{"compound": "LuInTe2", "space_group": "No. 160", "method": "PET-OMAD-S (machine-learned potential)", "unit cell volume (hexagonal axes) [Å³]": 371.3, "number of formula units Z": 3}
{"compound": "HfV2MoO6", "space_group": "R3", "method": "r2SCAN", "remark": "doubtful", "unit cell volume (hexagonal axes, Z = 3) [Å³]": 335.0}
{"compound": "TaNbO5", "space_group": "P4/nmm", "method": "r2SCAN", "unit cell volume [Å³]": 198.0, "number of atoms in the cell": 14}
{"compound": "ICl", "space_group": "P21/c", "method": "r²SCAN+D3", "unit cell volume (16 atoms) [Å³]": 549.9}
{"compound": "Ga5P4Bi", "space_group": "No. 160", "method": "MS0", "unit cell volume (hexagonal axes) [Å³]": 670.3, "number of atoms in the cell": 30, "volume per atom [Å³]": 22.34}
{"compound": "Ge3Sn", "space_group": "No. 164", "method": "r²SCAN+rVV10", "unit cell volume [Å³]": 205.0, "number of formula units Z": 2}
{"compound": "ScSi2", "space_group": "Cmcm", "method": "CHGNet 0.3.0 (machine-learned potential)", "remark": "doubtful: it relaxed to a cell whose proportions differ from the given one's by over 8%", "unit cell volume [Å³]": 207.7, "number of atoms in the cell": 12}
{"compound": "UScSi", "space_group": "No. 129", "method": "r2SCAN", "unit cell volume (Z = 2) [Å³]": 117.9}
{"compound": "GaB3N2Sb2", "space_group": "Pm", "method": "r²SCAN+rVV10", "unit cell volume [Å³]": 116.4, "number of atoms in the cell": 8}
{"compound": "Mg2SeS", "space_group": "P4/mmm", "method": "PBE", "unit cell volume [Å³]": 77.61, "number of atoms in the cell": 4, "volume per atom [Å³]": 19.40}
{"compound": "Ba2Au7Bi", "space_group": "No. 115", "method": "r2SCAN", "unit cell volume [Å³]": 252.6, "number of atoms in the cell": 10}
{"compound": "NiAl", "space_group": "R-3m", "method": "EAM (force field)", "unit cell volume (hexagonal axes, Z = 3) [Å³]": 73.42}
{"compound": "SrPd9As2", "space_group": "I41/amd", "method": "r2SCAN", "unit cell volume (48 atoms) [Å³]": 810.7}
{"compound": "BaBiSe3", "space_group": "No. 19", "method": "r²SCAN+rVV10", "unit cell volume [Å³]": 1211, "number of formula units Z": 8, "volume per atom [Å³]": 30.28}
{"compound": "ScZrSb2", "space_group": "No. 141", "method": "r²SCAN+rVV10", "unit cell volume (16 atoms) [Å³]": 396.8, "volume per atom [Å³]": 24.80}
{"compound": "LiBeAs", "space_group": "No. 186", "method": "r2SCAN", "unit cell volume [Å³]": 80.33, "number of atoms in the cell": 6, "volume per atom [Å³]": 13.39}